Computed values

r2SCAN+U gives Mn₂AmCmO₆ in No. 31 a unit cell volume (20 atoms) of 239.2 Å³ and a volume per atom of 11.96 Å³.
DFT-r2SCAN gives famatinite-type Cu₃SbSe₄ a unit cell volume (16 atoms) of 361.3 Å³ and a volume per atom of 22.58 Å³.
DFT-r2SCAN gives ScInAl2N4 in P3m1 a unit cell volume of 101.5 Å³ and a number of atoms in the cell of 8.
r2SCAN+rVV10 gives Cu₈Mg₁₆In₇MoSe₃₂ in No. 1 a unit cell volume of 1598 Å³ and a number of atoms in the cell of 64.